{"compound": "Cd5Te4S", "space_group": "R3m", "system": "electrons", "method": "r2SCAN+SOC", "remark": "The undoped crystal's own electrons and holes change the coefficient by 10 μV/K or more up to 10¹⁸ per cm³ at 900 K, and the second set's often at heavier doping and lower temperature too. Those values hang on the gap, and on giving electrons and holes the same relaxation time. r2SCAN usually makes a gap too narrow. HSE06 gives these bands a gap of 0.84 eV", "thermopower S with 1e+18 carriers/cm³ at 300 K [μV/K]": -219, "thermopower S with 1e+19 carriers/cm³ at 300 K [μV/K]": -79, "thermopower S with 1e+20 carriers/cm³ at 300 K [μV/K]": -23}
{"compound": "BaPaUO6", "space_group": "P-31c, trigonal", "method": "r2SCAN shifted to the HSE06 gap", "refractive index perpendicular to the c axis at 589 nm": 1.96, "refractive index along the c axis at 589 nm": 1.78}
{"compound": "Cr2GaN", "space_group": "R-3m, rhombohedral", "method": "MACE-MPA-0 (machine-learned potential)", "atomic volume [Å3/atom]": 11}
{"compound": "AgPF6", "space_group": "R-3, rhombohedral", "method": "DFT (r2SCAN)", "average Bader volume of Ag [Å3]": 20.1, "average Bader volume of P [Å3]": 2.1, "average Bader volume of F [Å3]": 13.4}
{"compound": "Zn2SnGeN4", "space_group": "Pmn21", "method": "r2SCANh", "static dielectric constant ε0": 10}
{"compound": "KOsF6", "space_group": "R-3, rhombohedral", "method": "DFT (r2SCAN)", "energy separation to the next conduction band of the same spin [eV]": 0.01, "effective hole mass for density of states calculations [m0]": 46, "hole effective density of states (Nv) at 300 K [per cm³]": 7.8e+21, "valence-band separation Ev1 − Ev2 within the VBM spin channel [eV]": 0.00}
{"compound": "Ti2RhIr", "space_group": "Fm-3m", "method": "DFT (r2SCAN)", "plasma frequency [eV]": 4.19, "√⟨v_F²⟩ [×10⁵ m/s]": 3.37, "product of electrical resistivity ρ and carrier mean free path λ [×10⁻¹⁶ Ω m²]": 10.4}
{"compound": "CrSn6Ge6Te13 (1 0 1) surface", "space_group": "P1, triclinic", "method": "DFT (r2SCAN)", "surface formation energy [J/m2]": 0.2}